DFT results

Formula, Space group, Functional, Remark, Result
TaPO5, P4/nmm, GGA-PBE, -, volume of the conventional unit cell 172.1 Å³; number of formula units Z 2
elpasolite Cs2KScCl6, Fm-3m, MACE-MPA-0 (machine-learned potential), -, cell volume 1359 Å³; number of atoms in the cell 40
Li2GeTeO6, R3, r²SCAN, -, "cell volume (hexagonal axes, Z = 3) 280.8 Å³"
TaMoRhPt, Pmmm, GGA-PBEsol, -, volume of the unit cell 60.24 Å³; number of atoms in the cell 4
V3Sn, Cmcm, r²SCAN, -, unit cell volume (16 atoms) 247.5 Å³
TaMo3W2Al2, I4mm, OFR2, -, volume of the conventional unit cell (Z = 2) 250.4 Å³; volume per atom 15.65 Å³
PbHgS2, P3m1, LDA, -, volume of the unit cell 116.5 Å³; number of formula units Z 1
Nb4Si3, C2/c, r²SCAN, -, unit cell volume 2220 Å³; number of atoms in the cell 140
chalcopyrite AgGaTe2, -, r²SCAN, -, unit cell volume (16 atoms) 491.2 Å³
Ba3AuN, Pm-3m, r2SCAN+rVV10, -, volume of the unit cell (Z = 1) 160.7 Å³
ordered GaSe0.5S0.5, Pmn21, r2SCAN+rVV10, -, unit-cell volume 190.2 Å³; number of atoms in the cell 8; volume per atom 23.77 Å³
CdZn3S4, P3m1, PET-OMat-S (machine-learned potential), -, cell volume V 172.9 Å³; number of formula units Z 1; volume per atom 21.61 Å³
orthorhombic SmMnO3, -, PBE+U, -, volume of the conventional unit cell (20 atoms) 243.8 Å³
Na8Ta2WSe12, Cc, r2SCAN+rVV10, -, volume of the conventional unit cell 2470 Å³; number of atoms in the cell 92
D022 ZrAl3, -, LDA, -, unit cell volume 134.9 Å³; number of formula units Z 2; volume per atom 16.87 Å³
Ba3Ir4Si16, I4/mmm, r²SCAN, -, cell volume (Z = 2) 861.6 Å³; volume per atom 18.73 Å³
TaV3, Fm-3m, r²SCAN, -, unit-cell volume (Z = 4) 232.3 Å³; volume per atom 14.52 Å³
Cu2TiMo3Se8, R-3m, r2SCAN+rVV10, -, "unit cell volume (hexagonal axes, 84 atoms) 1583 Å³"
HfTiVInC, Pmmm, GGA-PBEsol, -, volume of the conventional unit cell (Z = 1) 76.12 Å³; volume per atom 15.22 Å³
Cd2Zr2P3Cl3, C2/m, PBE+D3(BJ), -, unit cell volume 449.2 Å³; number of atoms in the cell 20
Fe3MnNi12, P4/mmm, r²SCAN, -, conventional cell volume (16 atoms) 175.0 Å³
HfZrC2, R-3m, GGA-PBEsol, -, unit cell volume (hexagonal axes) 149.9 Å³; number of formula units Z 3; volume per atom 12.49 Å³
Ag16Mg8InGa7F56, C2/m, r²SCAN, -, unit cell volume (176 atoms) 2293 Å³
beta-cristobalite SiO2, I-42d, rigid-ion Morse (force field), doubtful, unit-cell volume 204.1 Å³; number of atoms in the cell 12